Simulation summary

Q: What does vdW-DF-cx give for alunite (KAl$_{3}$(SO$_{4}$)$_{2}$(OH)$_{6}$)?
A: The bulk modulus is 62 GPa.